DFT results

At the r2SCAN+U+rVV10 level, cobalt(II) chloride (space group I-43m) shows a conventional cell volume of 1152 Å³ and a number of formula units Z of 12. According to DFT (PBEsol), the La-Ni-Zn compound La2Ni2Zn (space group Immm) has a conventional cell volume of 195.5 Å³, a number of atoms in the cell of 10 and a volume per atom of 19.55 Å³. According to r2SCAN meta-GGA, the Co-Ni-Ag-In compound Co3Ni2AgIn2 (space group R3m) has a conventional cell volume (hexagonal axes) of 340.9 Å³ and a number of formula units Z of 3. At the r2SCAN+rVV10 level, CeNa3Sb3Se8 (space group R-3m) shows a conventional cell volume (hexagonal axes, Z = 3) of 1220 Å³. According to r2SCAN+rVV10, Ba2Pd3AgSb4 (space group P-4m2) has a conventional cell volume (Z = 1) of 246.7 Å³. According to r2SCAN meta-GGA, Rb2TlInO4 (rubidium thallium indium oxide) (space group I-4) has a conventional cell volume (Z = 2) of 314.1 Å³. At the DFT (PBEsol) level, the Ir-Co-Ti compound IrCo6Ti5 (space group Cmmm) shows a conventional cell volume of 298.5 Å³, a number of formula units Z of 2 and a volume per atom of 12.44 Å³. According to mBEEF, the Ca-La-Cd compound CaLaCd2 (space group Fm-3m) has a conventional cell volume (Z = 4) of 467.2 Å³ and a volume per atom of 29.20 Å³. At the MACE-MPA-0 (machine-learned potential) level, SnScLaSrO6 (space group R3) shows a conventional cell volume (hexagonal axes) of 410.5 Å³ and a number of atoms in the cell of 30. According to DFT-LDA, the La-Cu-Ni compound LaCu4Ni (space group Cmmm) has a conventional cell volume of 173.6 Å³, a number of atoms in the cell of 12 and a volume per atom of 14.47 Å³. According to vdW-DF2, potassium sulphide (space group Fm-3m) has a conventional cell volume (12 atoms) of 412.9 Å³. According to r2SCAN meta-GGA, LiCeCo (space group Pnma) has a conventional cell volume (Z = 4) of 219.0 Å³. According to rev-vdW-DF2, scheelite-type barium molybdate (space group I41/a) has a conventional cell volume of 401.0 Å³ and a number of formula units Z of 4. At the r2SCAN meta-GGA level, Cu3RuO6 (copper ruthenium oxide) (space group R-3) shows a conventional cell volume (hexagonal axes, Z = 6) of 603.6 Å³ and a volume per atom of 10.06 Å³. According to DFT (PBEsol), Ga5N2AsSb2 (space group I-4m2) has a conventional cell volume (20 atoms) of 389.7 Å³. At the optPBE-vdW level, the Cr-Pt-Pd-Cu compound CrPtPdCu (space group F222) shows a conventional cell volume of 227.8 Å³ and a number of atoms in the cell of 16. According to r2SCAN meta-GGA, anti-CdI2-type dititanium oxide (space group P-3m1) has a conventional cell volume of 36.48 Å³ and a number of formula units Z of 1. At the EAM (force field) level, the Co-Ni-Al compound Co2NiAl3 (space group P-3m1) shows a conventional cell volume (6 atoms) of 78.85 Å³ and a volume per atom of 13.14 Å³. At the rev-vdW-DF2 level, GeSb2Se2Te2 (space group R3m) shows a conventional cell volume (hexagonal axes) of 599.9 Å³, a number of formula units Z of 3 and a volume per atom of 28.57 Å³. At the HSE06 hybrid DFT level, MgNi2AsP (space group Fmm2) shows a conventional cell volume of 282.6 Å³ and a number of formula units Z of 4. According to r2SCAN+U, Ba2LaFe2O6F (space group P4/nmm) has a conventional cell volume (24 atoms) of 341.0 Å³. At the DFT (PBEsol) level, MgY2GeO6 (space group R-3) shows a conventional cell volume (hexagonal axes) of 327.9 Å³, a number of formula units Z of 3 and a volume per atom of 10.93 Å³. At the PBE+D3(BJ) level, tellurium (space group Cmmm) shows a conventional cell volume (2 atoms) of 62.48 Å³ and a volume per atom of 31.24 Å³. According to DFT (PBE), Th2C2Br (space group C2/m) has a conventional cell volume of 210.7 Å³ and a number of atoms in the cell of 10. At the PET-OMAD-S (machine-learned potential) level, NiPdAg2O4 (space group P2/m) shows a conventional cell volume of 98.80 Å³ and a number of atoms in the cell of 8. According to HSE06 hybrid DFT, Al2BeSiN4 (space group I-42m) has a conventional cell volume of 149.8 Å³, a number of atoms in the cell of 16 and a volume per atom of 9.360 Å³. At the SevenNet-l3i5 (machine-learned potential) level, Rb2MnPbS4 (rubidium manganese lead sulfide) (space group I-42m) (remark: not the ground state; doubtful: this method may have relaxed the cell to another structure than the given one) shows a conventional cell volume of 462.6 Å³ and a number of atoms in the cell of 16. At the HSE06 hybrid DFT level, lithium metaborate (space group R-3m) shows a conventional cell volume (hexagonal axes, Z = 3) of 125.6 Å³. At the r2SCAN meta-GGA level, CsZnSb (cesium zinc antimonide) (space group P63/mmc) shows a conventional cell volume (Z = 2) of 219.3 Å³ and a volume per atom of 36.55 Å³. At the r2SCAN meta-GGA level, lanthanum sulfide bromide (space group P21/c) shows a conventional cell volume (Z = 4) of 360.8 Å³. At the r2SCAN meta-GGA level, Ba2BiIrO6 (barium bismuth iridium oxide) (space group R-3) shows a conventional cell volume (hexagonal axes, 30 atoms) of 458.4 Å³ and a volume per atom of 15.28 Å³. According to r2SCAN meta-GGA, the Ba-Mg-Pt-Al compound BaMgPt2Al (space group I-4m2) has a conventional cell volume of 217.5 Å³ and a number of formula units Z of 2.